Simulation summary

compound  symmetry  functional  remark  result
Pd<sub>3</sub>AuB  Pm-3m, #221  DFT-r2SCAN  -  magnetic moment 0.00 μB per formula unit
HfV4S5Se5  P3m1  rSCAN  another spin order may be lower  total magnetic moment per formula unit 4.16 μB
BeZnSi2As4  I-4  r2SCANh  -  net magnetic moment 0.00 μB per formula unit
PuFe<sub>2</sub>Si<sub>2</sub>  I4/mmm, #139  DFT (LDA)  not the ground state  net magnetic moment 0.00 μB per formula unit
CaLa<sub>5</sub>Se<sub>8</sub>  I-4, #82  DFT-r2SCAN  -  total magnetization per formula unit 0.00 μ_B
HgGa<sub>2</sub>Te<sub>2</sub>  R-3m, #166  vdW-DF3-opt2  -  total magnetic moment per formula unit 0.00 μB
CrCu<sub>3</sub>Te<sub>4</sub>  P-43m, #215  DFT-r2SCAN  other calculations of this phase find no net moment  total magnetization per formula unit 1.11 μ_B
Li4PdH4  P4/mmm  DFT-r2SCAN  -  total spin moment per formula unit 0.00 μB
CuAuSc<sub>2</sub>S<sub>4</sub>  Pmc2<sub>1</sub>, #26  r2SCANh  -  magnetic moment per formula unit 0.00 μB
Ta<sub>2</sub>VFe  P4/mmm, #123  DFT-PBEsol  -  magnetic moment 0.20 μB/formula unit
BaSn<sub>2</sub>  P-3m1, #164  rev-vdW-DF2  -  net magnetic moment 0.00 μB per formula unit
Sn<sub>2</sub>SbTe<sub>2</sub>  R3m, #160  DFT-r2SCAN  -  total magnetic moment 0.00 μB/formula unit
YPtCl<sub>7</sub>  R3, #146  r2SCAN+D4  -  total spin moment per formula unit 0.00 μB
KCuCO<sub>3</sub>  Cmce, #64  DFT-r2SCAN  -  net magnetic moment 0.00 μB/formula unit
Li<sub>4</sub>Fe<sub>2</sub>SiO<sub>7</sub>  P-1, #2  r2SCAN+U  -  net moment 0.00 μB/formula unit
CuC4N2H4Cl2  C2/m  r2SCAN+D3(BJ)-ATM  other calculations of this phase find no net moment  total magnetic moment 1.00 μB per formula unit
CrBr<sub>3</sub>  R-3, #148  DFT-PBE  -  total magnetization per formula unit 3.0 μ_B
K<sub>3</sub>SiTe<sub>3</sub>  C2/m, #12  DFT-r2SCAN  -  net magnetic moment 0.00 μB per formula unit
YHf3N4  Pm-3m  r2SCAN+rVV10  -  total magnetic moment 0.00 μB per formula unit
Pt<sub>3</sub>Ni<sub>12</sub>Al  P4/mmm, #123  DFT-PBE  -  total spin moment 7.15 μB/formula unit
Ba<sub>2</sub>(O<sub>2</sub>)F<sub>2</sub>  Cmce, #64  DFT-HSE06  -  magnetic moment per formula unit 0.00 μB
Th<sub>2</sub>CN  R-3m, #166  DFT-r2SCAN  -  total spin moment 0.00 μB/formula unit
CrNbO<sub>4</sub>  Pbcn, #60  r2SCAN+U  -  total magnetic moment 0.00 μB/formula unit
Mg2NCl  R-3m  DFT-PBE  -  magnetic moment 0.00 μB per formula unit
Y<sub>2</sub>CoAuO<sub>6</sub>  R-3, #148  M06-SX  another spin order may be lower  magnetic moment per formula unit 2.0 μB
MnPt<sub>3</sub>O<sub>6</sub>  Cmmm, #65  r2SCAN+rVV10  not the ground state  magnetic moment per formula unit 5.00 μB
Hg<sub>3</sub>Te<sub>2</sub>Cl<sub>2</sub>  I2<sub>1</sub>3, #199  DFT-r2SCAN  -  total magnetic moment per formula unit 0.00 μB
BaZr<sub>2</sub>N<sub>3</sub>I  P4/nmm, #129  r2SCAN+rVV10  -  magnetic moment per formula unit 0.00 μB
Li2PuMo2O10  P-1  DFT-r2SCAN  -  magnetic moment 2.00 μB/formula unit
GdIr<sub>2</sub>Si<sub>2</sub>  I4/mmm, #139  v2-sregTM  not the ground state  net magnetisation 7.12 μB per formula unit
LuAg2  I4/mmm  DFT-r2SCAN  -  total magnetic moment 0.00 μB/formula unit
NpNbO<sub>5</sub>  C2/m, #12  DFT-r2SCAN  -  magnetic moment 0.00 μB per formula unit